Calculated properties

According to r²SCAN+rVV10, CaSiSe3 [P21/c] has a formation enthalpy of -1.16 eV per atom.